Formula; Space group; Method; Mixing enthalpy with respect to P4/nmm SrClBr and P4/nmm BaClBr [meV atom⁻¹]
tetragonal SrBaCl2Br2; P4mm; PET-OMAD-S (machine-learned potential); 6.172